WTi3O8 [Immm], -1.2% biaxial strain in the (001) plane; MACE-MPA-0 (machine-learned potential); atomic volume: 11 Å³/atom
Hf3Zn2Ga4 [C2/m]; r²SCAN; heat of formation: -0.4 eV per atom
tetragonal Al$_{2}$FeB$_{2}$ [P4/mbm]; r²SCAN; percentage lattice strain Δa/a at 1% volume dilatation: 0.29; percent c-axis strain at 1% volumetric strain: 0.41
monoclinic MoZr$_{5}$ [C2/m]; PET-OMat-S (machine-learned potential); lowest optical-branch frequency at the BZ center (negative for an imaginary mode): 51.93 cm⁻¹
monoclinic C$_{6}$H$_{4}$CdN$_{4}$S$_{2}$ [P2$_{1}$/m]; r²SCAN + SOC; r²SCAN bandgap including SOC: 2.76 eV
Ca3SiAs4 [Pnma]; r²SCAN; m$_{h}$* (∥ b): 0.21 m_e; hole mass parallel to the c-axis: 0.85 m_e; a-axis hole effective mass: 3.1 m_e
trigonal Hf$_{3}$S$_{5}$Te [P3m1]; r²SCAN+D3(BJ); unit cell dimension a: 3.667 Å; c-axis lattice parameter: 18.14 Å; theoretical density: 6.472 g/cm³; nearest-neighbor distance averaged over all atoms: 2.572 Å; minimum first-shell coordination distance d$_{min}$ of Hf: 2.505 Å; d$_{max}$ from Hf to its first coordination shell: 2.549 Å
monoclinic ZnCd$_{2}$Te$_{3}$ [C2]; PET-MAD-S 1.6 (machine-learned potential); B$_{0}$: 41 GPa
α-lithium aluminum hexahydride, at T = 300 K; r²SCAN; frequency ω at which the normalized cumulative κ$_{L}$ reaches 50%: 104 cm⁻¹; frequency ω at which the normalized cumulative κ$_{L}$ reaches 90%: 181 cm⁻¹
trigonal InSnRbCl$_{6}$ (11$\bar{2}$0) [P312], 7.0 Å thick film; HISS; VBM depth below vacuum: 7.8 eV
trigonal GeSi$_{3}$O$_{8}$ [P3$_{2}$21]; HSE; computed direct band gap: 7.03 eV; bandgap calculated with spin–orbit coupling (SOC): 6.97 eV
tetragonal AlGaAg$_{2}$S$_{4}$ [I$\bar{4}$]; HSE; electronic part of the relative permittivity (ε$_{el}$): 5.35; refractive index (RI): 2.31; refractive index anisotropy (Δn): 0.062; below-gap reflectance: 0.157; clamped-ion polarisability: 24.1 Å³ per formula unit
Mn2AlC [P-3m1]; r²SCAN; largest atom-resolved magnetic moment: 2.42 Bohr magnetons; magnetisation μ$_{0M}$: 0.00 T; magnitude of the spin polarization at the Fermi level: 0.00 %; energy by which FM order is favored over the best competing order: -14.3 meV per magnetic atom
hexagonal Zr$_{3}$SiC$_{2}$ [P6$_{3}$/mmc]; r²SCAN; shear modulus: 121 GPa; Young's modulus of elasticity: 296 GPa; Poisson's ratio (μ): 0.22; theoretical density: 5.93 g/cm³; incompressibility K: 175 GPa; universal anisotropic index: 0.04
trigonal Be$_{4}$NbSc$_{3}$Si$_{4}$ (01$\bar{1}$4) [P$\bar{3}$m1]; r²SCAN; E$_{vac}$ − E$_{F}$: 4.3 eV
Sn (100)/Nb-terminated Nb$_{2}$AlC (0001) (211 MAX type) interface; r²SCAN+rVV10; separation work: 3.38 J/m2; contact angle θ: 0 °; interfacial separation: 2.33 Å
Ag2CoMnCl6 [R3]; r²SCAN+U shifted to the HSE06 gap; direct absorption onset at α = 1 μm⁻¹: 3.80 eV; computed energy difference ΔE (absorption onset minus band gap): 0.12 eV; direct absorption onset at α = 10 μm⁻¹: 4.52 eV; α$_{dir}$(589 nm): 0.00 per μm; ideal solar cell efficiency for a 0.5 μm thick absorber with direct absorption only: 0.3 %
a-InTaO$_{4}$ on top of GaN; r²SCAN with hybrid band edges (remark: a learned potential made the glass; this method failed a lab check: barrier for electrons); CBO (InTaO$_{4}$ relative to GaN): 0.402 eV
triclinic Ag$_{3}$NiCo$_{3}$Ru [P1], P1 configuration, 40% heteroatomic pairs; r²SCAN (remark: doubtful); heat of formation: 0.3 eV per atom
rhombohedral ZnMgTeSe [R3m]; r²SCAN; large-polaron binding energy for holes: 28 meV; binding energy E$_{b}$ of the Frohlich electron polaron: 14 meV
tetragonal Sn$_{4}$InMg$_{3}$Sr$_{2}$ [P$\bar{4}$m2]; r²SCAN; ε$_{2}$^inter(3 eV): 19; ε$_{2}$^inter(5 eV): 4.3
RbIn2GaI8 [P-3]; r²SCAN+rVV10; hull distance: 58 meV/atom; atomization energy per atom: 2.47 eV per atom; theoretical density: 4.39 g/cm³; energy of formation including the spin-orbit interaction: -0.725 eV per atom
cubic ZnNiP [F$\bar{4}$3m]; r²SCAN; unscreened Drude ħω_p: 6.48 eV; energy of the lowest-lying plasmon: 1.74 eV; energy width of the transparent range above the plasmon: 0.00 eV; fraction of incident sunlight absorbed by an opaque specimen: 41 %; VLT (10 nm film): 43 %; mean imaginary part of the interband dielectric function from 800 to 2500 nm: 4.8
SiGe (Ge fraction 0.4375)/SiGe (Ge fraction 0.125), coherently strained to (001)-oriented Si; HSE06 + SOC; CBO (Si$_{0.875}$Ge$_{0.125}$ − Si$_{0.5625}$Ge$_{0.4375}$): -0.117 eV; VBO (Si$_{0.5625}$Ge$_{0.4375}$ − Si$_{0.875}$Ge$_{0.125}$): 0.322 eV; computed bandgap of Si$_{0.5625}$Ge$_{0.4375}$: 0.816 eV; computed bandgap of Si$_{0.875}$Ge$_{0.125}$: 1.022 eV
monoclinic Zr$_{4}$Sr$_{3}$BaO$_{12}$ [Pm]; r²SCAN; frequency of the highest phonon mode: 791 cm⁻¹; phonon band center: 294 cm⁻¹; Debye temperature from the mean phonon frequency: 565 K; width of the widest forbidden frequency range between phonon bands: 134 cm⁻¹; ZPE: 54.7 meV/atom; constant-volume specific heat (Cv, 298 K): 0.430 J g⁻¹ K⁻¹
trigonal MoNb$_{2}$Se$_{4}$Te$_{2}$ [P3m1], Ta on the Nb site (site 2 of 2), with 25% tantalum; PBEsol+DMFT; largest paramagnetic-state d-shell local moment at long times: 0.322 Bohr magnetons; max. d-shell μ$_{inst}$: 1.800 Bohr magnetons
Cu2O [Pn-3m], Mg on Cu's site next to a vacancy of O; HSE (remark: Mg_Cu–v_O(0) has rearranged away from the named sites); pair binding energy for Mg$_\text{Cu}^{0}$ + V$_\text{O}^{0}$ -> (Mg$_\text{Cu}$-V$_\text{O}$)$^{0}$ (isolated defects minus complex): 0.37 eV
orthorhombic GaInTe$_{2}$ [I222], 2 GPa; r²SCAN+rVV10; atomic volume: 28 Å³/atom
hexagonal GaNb$_{6}$C$_{4}$ [P6$_{3}$/mmc]; r²SCAN; mean imaginary relative permittivity ε″ due to interband transitions in the 800–2500 nm range: 46.9; average C$_{abs}$/V of a small sphere in water (λ = 700–1350 nm): 4.2 μm² per μm³; average C$_{abs}$/V of a small sphere in water (λ = 400–700 nm): 13.1 μm² per μm³
Ru2Ni [P-3m1], +0.8% biaxial strain in the (0001) plane; GGA-PBEsol; phonon-induced electrical resistivity parallel to the basal plane at 300 K: 13.66 μΩ cm; e-ph resistivity at 300 K (I ∥ c): 21.86 μΩ cm; total EPC strength λ: 0.701; electronic mean free path ℓ at 300 K: 3.333 nm
monoclinic AgW$_{7}$ [C2/m]; GGA-PBEsol; computed band gap: 0.0 eV
orthorhombic Zr$_{4}$N$_{4}$BrClI$_{2}$ [Ama2]; vdW-DF (remark: doubtful: it includes the strain energy of another functional's geometry); heat of formation: -2.0 eV per atom